## Mn3Co9O16 (P-4m2)
PBE+U results
volume of the conventional unit cell: 278.9 Å³
number of formula units Z: 1
volume per atom: 9.960 Å³

## B2 LaZn
PBEsol results
unit cell volume: 50.25 Å³
number of atoms in the cell: 2

## Cu2HgGeSeS3 (Cm)
r2SCANh results
unit cell volume (16 atoms): 329.9 Å³

## tetradymite-type Hf2PTe2 (R-3m)
r2SCAN+rVV10 results
unit-cell volume (hexagonal axes): 370.7 Å³
number of atoms in the cell: 15

## NaBa2ReO6 (Fm-3m)
r²SCAN results
volume of the unit cell (40 atoms): 571.2 Å³

## Ca3Au3PSb2 (P-62m)
PET-OMat-S (machine-learned potential) results
unit-cell volume (9 atoms): 210.7 Å³
volume per atom: 23.41 Å³

## glaserite-type Tl2MoO4 (P-3m1)
r2SCAN+rVV10 results
unit cell volume (14 atoms): 266.0 Å³

## Sb4S3SeTe2 (R3m)
rVV10 results
unit cell volume (hexagonal axes): 851.4 Å³
number of formula units Z: 3

## GeSi5C5Sn (Cm)
LDA results
cell volume: 294.8 Å³
number of formula units Z: 2

## Ba2Cu3O4Br2 (I4/mmm)
r²SCAN results
unit cell volume (Z = 2): 455.0 Å³

## SmMgTl (P-62m)
r2SCAN+rVV10 results
unit cell volume (9 atoms): 233.5 Å³

## ordered Hf0.75Ti0.25N (Pm-3m)
r²SCAN results
cell volume V: 89.25 Å³
number of atoms in the cell: 8
volume per atom: 11.16 Å³